DFT results

Task: estimate the r²SCANh+SOC result for Ga2AlB2P5 (space group Cm).
Answer: volume of the unit cell (20 atoms) 329.6 Å³

Q: What does DFT (PBEsol) give for IrGa2 (space group Fm-3m)?
A: The volume of the unit cell (12 atoms) is 201.4 Å³.

Task: estimate the r2SCAN meta-GGA result for K2MgSnTe4 (space group I-42m).
Answer: volume of the unit cell (Z = 2) 558.3 Å³

Q: What does r2SCAN meta-GGA give for VNbSc$_2$O$_8$ (space group I$\bar{4}$m2)?
A: The volume of the unit cell (24 atoms) is 297.8 Å³ and the volume per atom is 12.41 Å³.

Task: estimate the r2SCAN meta-GGA result for Ta$_2$CaO$_6$ (space group P4$_2$/mnm).
Answer: volume of the unit cell (Z = 2) 226.3 Å³

Task: estimate the r2SCAN meta-GGA result for tetragonal CFeNiSc2 (space group #123).
Answer: volume of the unit cell (5 atoms) 73.35 Å³ and volume per atom 14.67 Å³

Q: What does DFT (PBEsol) give for Al$_5$Pt$_4$Si$_3$ (space group P$\bar{4}$3m)?
A: The volume of the unit cell is 196.8 Å³ and the number of atoms in the cell is 12.

Q: What does DFT (PBE) give for Mn$_4$CP$_2$ (space group P$\bar{6}$2m)?
A: The volume of the unit cell (Z = 3) is 228.5 Å³ and the volume per atom is 10.88 Å³.

Task: estimate the HSE06 hybrid DFT result for brookite TiO2 (space group Pbca).
Answer: volume of the unit cell 254.6 Å³ and number of formula units Z 8

Q: What does TPSS give for Ir$_3$Re (space group P6$_3$/mmc)?
A: The volume of the unit cell (8 atoms) is 114.8 Å³.

Q: What does DFT-LDA give for BiSbTe$_3$ (space group P2$_1$/m)?
A: The volume of the unit cell is 323.6 Å³, the number of formula units Z is 2 and the volume per atom is 32.36 Å³.

Task: estimate the PET-MAD-S 1.6 (machine-learned potential) result for Al$_2$W$_3$Si$_4$ (space group C2).
Answer: volume of the unit cell 248.4 Å³ and number of atoms in the cell 18

Q: What does r²SCANh give for W$_7$ZrCa$_{23}$PoO$_{48}$ (space group P$\bar{1}$)?
A: The volume of the unit cell (80 atoms) is 1034 Å³ and the volume per atom is 12.92 Å³.

Task: estimate the r2SCAN meta-GGA result for Zn$_2$KF$_5$ (space group Immm).
Answer: volume of the unit cell (16 atoms) 191.1 Å³

Q: What does HSE06 hybrid DFT give for ZnMgHg$_2$Se$_4$ (space group I$\bar{4}$)?
A: The volume of the unit cell is 431.2 Å³ and the number of formula units Z is 2.

Task: estimate the rVV10 result for ordered InTe$_{0.5}$Se$_{0.5}$ (space group Cm) (remark: doubtful: it relaxed to a cell whose proportions differ from the given one's by over 8%).
Answer: volume of the unit cell 248.4 Å³ and number of atoms in the cell 8